{"formula": "Mg2V2O7", "sg": "C2/m", "xc": "r2SCAN", "softest optical mode frequency at q = 0 (negative if unstable) [cm^-1]": 74.57}
{"formula": "Cd2Sn2As2BiSb", "sg": "No. 5", "case": "at 0.5 gigapascals", "xc": "PBEsol", "softest optical mode frequency at q = 0 (negative if unstable) [cm^-1]": 28.04}
{"formula": "antiperovskite Na3TeH", "xc": "r2SCAN", "softest optical mode frequency at q = 0 (negative if unstable) [cm^-1]": 106.2, "average high-frequency dielectric constant": 4.211, "orientationally averaged refractive index in the long-wavelength limit": 2.052, "linear birefringence (e-ray index minus o-ray index)": 0.000}
{"formula": "purple gold (AuAl2)", "case": "(111)-plane biaxial strain: -1.5%, cell clamped out of plane", "xc": "PBEsol", "softest optical mode frequency at q = 0 (negative if unstable) [cm^-1]": 243.3}
{"formula": "TiWVC3", "sg": "No. 156", "xc": "SevenNet-l3i5 (machine-learned potential)", "softest optical mode frequency at q = 0 (negative if unstable) [cm^-1]": 102.3}
{"formula": "UBi2O6", "sg": "No. 164", "case": "+0.5% (0001) biaxial strain", "xc": "r2SCAN", "softest optical mode frequency at q = 0 (negative if unstable) [cm^-1]": 62.29, "average high-frequency dielectric constant": 7.027, "orientationally averaged refractive index in the long-wavelength limit": 2.651, "linear birefringence (e-ray index minus o-ray index)": -0.044}
{"formula": "In4SnO8", "sg": "C2/m", "xc": "r2SCAN", "softest optical mode frequency at q = 0 (negative if unstable) [cm^-1]": 63.98, "average high-frequency dielectric constant": 4.044, "orientationally averaged refractive index in the long-wavelength limit": 2.011}
{"formula": "Ba4SbTe2Cl", "sg": "No. 139", "xc": "SevenNet-l3i5 (machine-learned potential)", "softest optical mode frequency at q = 0 (negative if unstable) [cm^-1]": -68.45}
{"formula": "La2Cu2GeAl", "sg": "No. 187", "xc": "PBEsol", "softest optical mode frequency at q = 0 (negative if unstable) [cm^-1]": 35.27}
{"formula": "BaSr3S4", "sg": "No. 123", "xc": "SevenNet-l3i5 (machine-learned potential)", "softest optical mode frequency at q = 0 (negative if unstable) [cm^-1]": 48.59}
{"formula": "CaMg2Ag2", "sg": "No. 139", "xc": "PET-OMat-S (machine-learned potential)", "softest optical mode frequency at q = 0 (negative if unstable) [cm^-1]": 74.23}
{"formula": "BiTeF", "sg": "No. 186", "xc": "PBEsol", "softest optical mode frequency at q = 0 (negative if unstable) [cm^-1]": 10.84, "average high-frequency dielectric constant": 9.825, "orientationally averaged refractive index in the long-wavelength limit": 3.135}
{"formula": "Pd7Cu", "sg": "Fm-3m", "xc": "PET-OMat-S (machine-learned potential)", "softest optical mode frequency at q = 0 (negative if unstable) [cm^-1]": 80.99}
{"formula": "PdAl2", "sg": "Fm-3m", "case": "+3.6% biaxial strain in the (001) plane, other dimensions held", "xc": "PET-MAD-S 1.6 (machine-learned potential)", "softest optical mode frequency at q = 0 (negative if unstable) [cm^-1]": 195.5}
{"formula": "Ca6ZrSe8", "sg": "No. 225", "case": "-2.25% (001) biaxial strain", "xc": "PBEsol", "softest optical mode frequency at q = 0 (negative if unstable) [cm^-1]": 69.26}
{"formula": "ZrSeH2", "sg": "No. 160", "xc": "PBEsol", "softest optical mode frequency at q = 0 (negative if unstable) [cm^-1]": 187.5}